Simulation summary

hexagonal ScNi3Ga2 [P6/mmm]
functional: r²SCAN
stiffness matrix element C11: 253 GPa
stiffness matrix element C12: 76.0 GPa
stiffness matrix element C13: 97.8 GPa
stiffness matrix element C33: 315 GPa
stiffness matrix element C44: 82.2 GPa

monoclinic Rb5H3Cl2 [C2/m], (100)-oriented surface, slab thickness = 18.7 Å
functional: PET-OMAD-S (machine-learned potential)
surface energy σ: 0.23 J/m²

tetragonal SrMg2V2O8 [I4_1cd], evaluated at temperature T = 600 K
functional: r²SCAN
lattice thermal conductivity along the a axis within a single 100 nm grain: 1.3 W/(m K)
lattice thermal conductivity along the b axis within a single 100 nm grain: 1.3 W/(m K)
intragrain lattice thermal conductivity along c for a grain size of 100 nm: 1.7 W/(m K)

tetrarooseveltite (bismuth arsenate), (101)-oriented surface, terminated by Bi over O, from the bulk band edges
functional: HSE
surface ionisation energy: 7.09 eV

monoclinic Hg2CdS3 [Cc]
functional: r2SCAN+rVV10 and r2SCAN
remark: signs depend on the cell's orientation
piezoelectric stress coefficient e31: 0.34 C m⁻²
piezoelectric stress coefficient e32: 0.36 C m⁻²
piezoelectric stress coefficient e33: -0.70 C m⁻²
piezoelectric stress coefficient e35: -0.01 C m⁻²

MnBr2 [P-3m1]
functional: r2SCAN+U+rVV10 and HSE06
maximum polar LO phonon wavenumber: 238 1/cm

tetragonal Cu2CdSiS4 [I-42m]
functional: r²SCAN
powder d_eff: 3.60 pm/V
maximum SHG coefficient d for parallel pump and harmonic polarizations: 4.92 pm/V
Miller coefficient: 0.018 pm/V

orthorhombic La2Ag4Zn3 [Fmmm]
functional: r²SCAN
remark: elastically unstable
stiffness matrix element C11: 122 GPa
stiffness matrix element C12: 57.1 GPa
stiffness matrix element C13: 50.4 GPa
stiffness matrix element C22: 116 GPa
stiffness matrix element C23: 55.1 GPa
stiffness matrix element C33: 105 GPa

trigonal InSiS3 [P-31m], neutral Vac_{S} center, S-rich
functional: r2SCAN+rVV10
formation enthalpy: 2.84 eV

YNbO4 [Cmmm]
functional: r2SCAN+D3(BJ)
remark: without LO-TO splitting
ω_max(Γ): 802 1/cm
experiment: YNbO4 (M fergusonite (monoclinic), C2/c): highest zone-centre phonon = 832 cm⁻¹ (Raman-active modes only, Raman spectroscopy)

rhombohedral ordered Mg0.25Cd0.25Zn0.5Se [R3m]
functional: optB88-vdW
theoretical direct band gap: 0.881 eV

rhombohedral MgY2GeO6 [R-3]
functional: PET-OMat-S (machine-learned potential)
softest optical mode frequency at q = 0 (negative if unstable): 102.2 1/cm

Na6InF12 [R-3]
functional: r2SCAN with spin–orbit coupling
magnetocrystalline anisotropy constant: -0.0018 MJ/m³
magneto-crystalline anisotropy energy E_MCA: -0.0005 meV per magnetic atom
μ₀M_spin: 0.13 T

beta-magnesium pyrophosphate [C2/m], O_{i} center, in the growth limit that most favours this defect
functional: r2SCAN with HSE06 band edges
formation energy (EF = Eg/2): 1.57 eV

SrPdSb [P63/mmc], (11-20) surface, 4.5 Å film
functional: HSE
average DOS within approximately ±0.4 eV of the Fermi level: 0.662 states/eV per atom

Sr0.969Ru0.031O [Fm-3m], randomly mixed alloy
functional: r²SCAN
mean nearest-neighbor Sr–O bond distance: 2.57 Å
mean nearest-neighbor Ru–O bond distance: 2.39 Å

P6_3/mmc Ti3AlC2(0001)/Pnma LaYO3(110) stack
functional: r2SCAN+rVV10
shortest distance across the interface: 2.07 Å
interface dipole barrier: 4.16 eV

zinc blende ZnTe, As_{i} diffusion, 1- charge state
functional: RPA+ on r2SCAN's orbitals
remark: this method missed its lab check
three-dimensional diffusion barrier: 0.40 eV

monoclinic Bi2CoSnO6 [P2_1/c]
functional: r2SCAN+U and PBEsol+U
wavenumber of the most intense infrared band: 362 1/cm
intensity of the strongest infrared line: 1350 km/mol
combined IR intensity of all vibrational modes: 9852 km/mol
maximum polar LO phonon wavenumber: 592 1/cm

tetragonal NiPdGe [P4/nmm]
functional: r²SCAN
main component Vzz of the EFG tensor at Ni: 1.49 ×10²¹ V/m²
Ni-site field-gradient asymmetry parameter: 0.00
magnitude of e²qQ/h at the Ni site: 5.85 MHz
highest pure quadrupole resonance frequency of nickel: 2.93 MHz
main component Vzz of the EFG tensor at Ge: -3.67 ×10²¹ V/m²
Ge-site field-gradient asymmetry parameter: 0.00

triclinic NaCm(SeO4)2 [P-1]
functional: r²SCAN
energy separation to the next valence band of the same spin: 0.01 eV

hexagonal silicon carbide [P6_3mc]
functional: r²SCAN
static k value: 9.9
experiment: SiC (phase not stated): static permittivity = 9.6 (table mostly at 300 K)

Ge4Se3S [P-1], F on Se's site, site 2i at 0.3 0.81 0.85
functional: r2SCAN+rVV10 with HSE06 band edges
ZPL for capture of a valence-band hole (initial charge state -1): 0.78 eV
dFC (hole capture, initial charge state -1): 0.20 eV
⟨ħω⟩ (h⁺ capture, initial q = -1): 17 meV
lower bound on the electron–phonon coupling strength (Huang–Rhys S) for hole capture at defect charge -1: 11.4
classical NMP hole-capture barrier (initial charge state -1): 0.43 eV
luminescence peak if a centre of charge -1 captures a hole radiatively: 0.58 eV

hP12-tungsten diboride, electron transport
functional: r2SCAN with spin–orbit coupling
remark: The undoped crystal's own electrons and holes change the coefficient by 10 μV/K or more up to 10²¹ per cm³ at 300 K, up to 10²¹ at 600 K and up to 10²¹ at 900 K, and the second set's often at heavier doping and lower temperature too. Those values hang on the overlap, and on giving electrons and holes the same relaxation time. r2SCAN can close a real gap
Seebeck coefficient at 600 K and a carrier concentration of 1e+18 cm⁻³: -5 μV K⁻¹
Seebeck coefficient at 600 K and a carrier concentration of 1e+19 cm⁻³: -5 μV K⁻¹
Seebeck coefficient at 600 K and a carrier concentration of 1e+20 cm⁻³: -5 μV K⁻¹
Seebeck coefficient at 600 K and a carrier concentration of 1e+21 cm⁻³: -5 μV K⁻¹